Au1 Bi1 Br6 (P-1, triclinic) by r2SCAN+rVV10 => ρ_calc 5.95 g/cm³, cohesive energy of the solid 2.35 eV per atom
As1 Ge1 (C2, monoclinic) by r2SCAN+D4 => ρ_calc 5.28 g/cm³, energy relative to competing phases 117 meV/atom, N(E_F) 0.27 per eV per atom; vs measured: As1 Ge1 (tetragonal high-pressure phase (distorted NaCl), quenched, I4mm): density 6.1 g/cm³ (X-ray density)
Br1 In1 (Cmcm, orthorhombic) by optB86b-vdW => ρ_calc 5.10 g/cm³, energy relative to competing phases -41 meV/atom; vs measured: density 4.96 g/cm³ (orthorhombic)
As2 Hf1 Ni4 (P4_2/mnm, tetragonal) by r2SCAN+rVV10 => ρ_calc 10.36 g/cm³, cohesive energy of the solid 5.16 eV per atom, N(E_F) 0.83 per eV per atom
Bi1 Gd1 La1 (I4/mmm, tetragonal) by r²SCAN => ρ_calc 8.40 g/cm³, energy relative to competing phases -29 meV/atom, cohesive energy of the solid 4.32 eV per atom, N(E_F) 0.58 per eV per atom
Cs2 Te3 (Cmc2_1, orthorhombic) by r²SCAN => ρ_calc 4.58 g/cm³, energy relative to competing phases -25 meV/atom, cohesive energy of the solid 2.56 eV per atom
Mg1 O1 Sc3 (Pm-3m, cubic) by r²SCAN => ρ_calc 3.24 g/cm³, energy relative to competing phases -23 meV/atom, cohesive energy of the solid 4.65 eV per atom, N(E_F) 0.52 per eV per atom
B1 C1 Na4 O3 (P-31m, trigonal) by GGA-PBE => ρ_calc 2.01 g/cm³, energy relative to competing phases 242 meV/atom, cohesive energy of the solid 4.37 eV per atom